{"formula": "RbMo(SO4)2", "sg": "P-3", "xc": "r²SCAN+U", "hole mass (in the ab plane) [m_e]": 17}
{"formula": "Rb3CaMg2F9", "sg": "P-3m1", "xc": "r2SCAN", "hole mass (in the ab plane) [m_e]": 5.0, "hole mass (along c) [m_e]": 5.8}
{"formula": "Na3Si3N5", "sg": "P-1", "xc": "r2SCAN", "hole mass (at 17° from b) [m_e]": 2.1, "hole mass (at 9° from the normal to the bc plane) [m_e]": 3.0, "hole mass (at 4° from c) [m_e]": 5.5}
{"formula": "SrLaON", "sg": "Pmma", "xc": "r2SCAN", "hole mass (along a) [m_e]": 0.24, "hole mass (along b) [m_e]": 7.3}